Simulation summary

Formula  Symmetry  Theory  Result
Ba2CaRuSb3  P-1  DFT (r2SCAN)  volume of the unit cell (Z = 8) 1866 Å³; volume per atom 33.33 Å³
tetragonal Fe<sub>5</sub>Co<sub>3</sub>Pt<sub>2</sub>  P4/mmm, no. 123  PET-OMat-S (machine-learned potential)  volume of the unit cell (10 atoms) 124.9 Å³
rhombohedral MgAl<sub>2</sub>SnO<sub>6</sub>  R32, no. 155  SCAN  volume of the unit cell (hexagonal axes) 283.0 Å³; number of atoms in the cell 30
Cu9SnRh2  Immm  DFT (r2SCAN)  volume of the unit cell (Z = 2) 305.2 Å³